Calculated properties

Compound  Symmetry  Theory  Remark  Bulk modulus divided by modulus of rigidity  Longitudinal wave velocity [km/s]  Shear wave velocity [km/s]  Average sound velocity [km/s]  Debye temperature [K]  Minimum lattice thermal conductivity [W/(m K)]
Sr3BiGaO6  #14  DFT (r2SCAN)  -  1.65  4.90  2.84  3.15  377  0.95
PdTeO4  #14  DFT (r2SCAN)  -  2.28  6.15  3.24  3.62  469  1.3
K2SnCl4·H2O  Pnma  DFT (r2SCAN)  -  1.72  3.05  1.74  1.94  203  0.45
Ca2Pt  Fm-3m  DFT (r2SCAN)  metallic, and in good metals electrons carry most of the heat  2.41  3.66  1.89  2.12  208  0.45
V6FeSi  #200  DFT (r2SCAN)  metallic, and in good metals electrons carry most of the heat  1.88  7.15  3.99  4.45  569  1.6
La4As2O3S6  #45  DFT (r2SCAN)  -  1.93  4.14  2.29  2.55  268  0.60
Sc4PdCu2Ag  R-3m  DFT (r2SCAN)  metallic, and in good metals electrons carry most of the heat  2.71  4.98  2.48  2.78  316  0.81
Zr2Pd9In  #123  DFT (r2SCAN)  metallic, and in good metals electrons carry most of the heat  2.25  5.07  2.68  2.99  354  0.91
Nb4Pt5Sn5  I-4  DFT (r2SCAN)  -  2.59  4.61  2.33  2.61  279  0.67
Rh5Zn6  #71  DFT (r2SCAN)  metallic, and in good metals electrons carry most of the heat  2.66  5.03  2.52  2.82  348  0.96
TiTaPdPt  #99  DFT (r2SCAN)  metallic, and in good metals electrons carry most of the heat  2.72  4.69  2.33  2.62  309  0.82
Cu3TaTe3S  #160  r²SCAN+rVV10  -  1.54  3.36  1.98  2.20  225  0.48
AgZnAl  #156  DFT (r2SCAN)  metallic, and in good metals electrons carry most of the heat  3.96  4.31  1.87  2.11  251  0.71
Sm2EuBeO5  #14  DFT (r2SCAN)  -  1.91  5.66  3.15  3.50  452  1.3
SrRuIrO6  #149  DFT (r2SCAN)  -  2.53  4.96  2.52  2.83  350  0.96
Cu2ZrSe3  #11  r²SCAN+rVV10  -  1.84  3.13  1.76  1.95  209  0.48
CoRh5Zn4  #123  DFT (r2SCAN)  metallic, and in good metals electrons carry most of the heat  2.37  5.47  2.84  3.18  400  1.1
Li2MgSi  #215  DFT (r2SCAN)  -  1.10  7.76  4.97  5.46  645  1.6
NbNiRhPt  I-4m2  DFT (r2SCAN)  metallic, and in good metals electrons carry most of the heat  2.38  5.52  2.87  3.21  394  1.1
CaAg2ZnIn  #44  DFT (r2SCAN)  metallic, and in good metals electrons carry most of the heat  3.56  3.42  1.54  1.74  186  0.46
BiMg2O2(PO4)  #63  DFT (r2SCAN)  -  1.96  5.61  3.09  3.44  444  1.2
BaTi8O16  P-1  r²SCAN+U  -  2.65  6.81  3.41  3.83  494  1.4
Y2Ga3Ge2  #12  DFT (r2SCAN)  metallic, and in good metals electrons carry most of the heat  1.53  4.78  2.82  3.13  343  0.79
SrMg2In4  #139  DFT (r2SCAN)  metallic, and in good metals electrons carry most of the heat  3.72  3.22  1.43  1.62  163  0.39